Q: What does r²SCAN give for PrTaO4 (praseodymium orthotantalate) (#14) (at a temperature of 300 K)?
A: The lattice contribution to the thermal conductivity along a within one grain of size 100 nm is 1.6 W/(m·K), the lattice thermal conductivity along the b axis within a single 100 nm grain is 2.3 W/(m·K) and the lattice thermal conductivity κL of an individual 100 nm crystallite along the c axis is 3.4 W/(m·K).